MgNi3P2 in C2/m was studied in r2SCAN, where its C_abs/V of a small sphere in water (400–700 nm) equals 18 μm²/μm³ and its C_abs/V of a small sphere in water (700–1350 nm) equals 5.3 μm²/μm³. Y2Sc3Se6 in C2/m was studied in r2SCAN, where its C_abs/V of a small sphere in water (400–700 nm) equals 9.1 μm²/μm³ and its C_abs/V of a small sphere in water (700–1350 nm) equals 27 μm²/μm³.